{"compound": "SmTbBr3", "space_group": "C2/m", "method": "r²SCAN+rVV10", "E_form [eV atom⁻¹]": -1.78}
{"compound": "Sc4PtTe", "space_group": "P21/m", "method": "r²SCAN", "E_form [eV atom⁻¹]": -0.95}
{"compound": "CrTiSbO₆", "space_group": "P4₂nm, No. 102", "method": "r²SCAN+U", "E_form [eV atom⁻¹]": -2.43}
{"compound": "Ca2MoSe3", "space_group": "P-1", "method": "r²SCAN+rVV10", "E_form [eV atom⁻¹]": -1.62}
{"compound": "Cu₅Ge₂", "space_group": "R-3m, No. 166", "method": "r²SCAN", "E_form [eV atom⁻¹]": 0.08}
{"compound": "Cd2SeO", "space_group": "Cm", "method": "GGA-PBEsol", "E_form [eV atom⁻¹]": -0.71}
{"compound": "CsAlThS4", "space_group": "P21/m", "method": "r²SCAN+rVV10", "E_form [eV atom⁻¹]": -1.85}
{"compound": "ThMnSi", "space_group": "P4/nmm, No. 129", "method": "r²SCAN", "E_form [eV atom⁻¹]": -0.56}
{"compound": "LiCe₃S₆", "space_group": "Cmc2₁, No. 36", "method": "r²SCAN", "E_form [eV atom⁻¹]": -2.06}
{"compound": "Hf₃Zr₃AuSn", "space_group": "R3, No. 146", "method": "r²SCAN+SOC", "remark": "doubtful: it includes the strain energy of another functional's geometry", "E_form [eV atom⁻¹]": -0.36}
{"compound": "CsLaP4O12", "space_group": "P21", "method": "r²SCAN", "E_form [eV atom⁻¹]": -2.67}
{"compound": "sulvanite copper niobium selenide", "space_group": "P-43m, No. 215", "method": "r²SCAN-L", "E_form [eV atom⁻¹]": -0.57}
{"compound": "LiAgSi2", "space_group": "P-6m2", "method": "MACE-MPA-0 (machine-learned potential)", "E_form [eV atom⁻¹]": 0.70}
{"compound": "Rb₂PbZnF₆", "space_group": "Fm-3m, No. 225", "method": "GGA-PBEsol", "E_form [eV atom⁻¹]": -2.50}
{"compound": "Ca₂Ag₂Au₁₅", "space_group": "R-3m, No. 166", "method": "r²SCAN", "E_form [eV atom⁻¹]": -0.28}
{"compound": "Mn₄Pt₄BiSb₃", "space_group": "P-43m, No. 215", "method": "GGA-PBEsol", "E_form [eV atom⁻¹]": -0.22}
{"compound": "ordered KLi₂As₀.₅P₀.₅", "space_group": "Pmm2, No. 25", "method": "r²SCAN", "E_form [eV atom⁻¹]": -0.69}
{"compound": "NiRuSn₄", "space_group": "I4/mcm, No. 140", "method": "r²SCAN", "E_form [eV atom⁻¹]": -0.07}
{"compound": "Sn5Se4Te", "space_group": "I4/mmm", "method": "HSE06", "E_form [eV atom⁻¹]": -0.35}
{"compound": "ordered MgSn₀.₅Ge₀.₅S₃", "space_group": "R3, No. 146", "method": "SevenNet-l3i5 (machine-learned potential)", "E_form [eV atom⁻¹]": -0.67}
{"compound": "MnRhIrGa", "space_group": "F-43m, No. 216", "method": "r²SCAN", "E_form [eV atom⁻¹]": -0.60}
{"compound": "InTi2Cl8", "space_group": "C2/m", "method": "r²SCAN+U+rVV10", "E_form [eV atom⁻¹]": -1.54}
{"compound": "ordered Ga₀.₂Al₀.₈As", "space_group": "I-4m2, No. 119", "method": "LDA", "E_form [eV atom⁻¹]": -0.43}
{"compound": "CdHg2Mn2O5", "space_group": "R3m", "method": "LDA", "remark": "doubtful: it includes the strain energy of another functional's geometry", "E_form [eV atom⁻¹]": -0.86}